Calculated properties

compound	symmetry	system	method	remark	energy to exchange two nearby atoms [eV]
C15 Pt<sub>2</sub>Sr	-	one platinum and one strontium atom with their lattice sites swapped, charge: 0	DFT (r2SCAN)	-	4.29
Ba4Zr3TiO12	I4mm	Ti and Zr on each other's sites, charge: 0	DFT (r2SCAN)	-	-0.21
clinopyroxene zinc metasilicate	C2/c	one silicon and one zinc atom with their lattice sites swapped, charge: 0	DFT (r2SCAN)	-	2.21
pyrochlore yttrium ruthenate	-	one ruthenium and one yttrium atom with their lattice sites swapped, charge: 0	DFT (r2SCAN)	-	3.30
3R-tungsten(IV) sulfide	-	one sulfur and one tungsten atom with their lattice sites swapped, charge: 0	r²SCAN+rVV10	-	9.69
monoclinic gallium sesquioxide	-	one gallium and one oxygen atom with their lattice sites swapped, charge: 0	DFT (r2SCAN)	ends as another defect, in which an exchanged atom lies far from the site that it was given	12.54
Cu<sub>2</sub>HfP<sub>2</sub>	P-3m1	one copper and one hafnium atom with their lattice sites swapped, charge: 0	DFT (r2SCAN)	-	3.02
Ni<sub>5</sub>Ge<sub>3</sub>	C2/c	one germanium and one nickel atom with their lattice sites swapped, charge: 0	DFT (r2SCAN)	-	2.14
NiAs-type cobalt monoantimonide	-	one cobalt and one antimony atom with their lattice sites swapped, charge: 0	DFT (r2SCAN)	-	4.80
WFeBa<sub>2</sub>O<sub>6</sub>	Immm	one iron and one tungsten atom with their lattice sites swapped, charge: 0	r²SCAN+U	-	1.84
Ni<sub>3</sub>Fe	Pmmn	one iron and one nickel atom with their lattice sites swapped, charge: 0	DFT (r2SCAN)	-	0.59
NbTi<sub>7</sub>N<sub>8</sub>	Fm-3m	one niobium and one titanium atom with their lattice sites swapped, charge: 0	DFT (r2SCAN)	-	-0.06
MgCdO2	R-3m	Cd and Mg on each other's sites, charge: 0	DFT (r2SCAN)	-	0.44